First-principles data

According to r²SCAN, YRhBN (P4/nmm) has a mean interband ε2 from 800 to 2500 nm of 21.
According to r²SCAN, Ca2Ir2Al (Immm) has a colour CIELAB (L*) of 74, a colour CIELAB (a*) of 0.00, a colour CIELAB (b*) of 7 and a colour CIELAB (C*) of 7.
According to r²SCAN, Ni6Ge2B (P-62m) has a formation energy of -0.28 eV/atom.
At the r²SCAN level, Li2SO4·H2O (P21) shows a formation energy of -1.75 eV/atom. When it is measured, the formation enthalpy is -414.8 kcal/mol for Li2SO4(H2O) (298 K).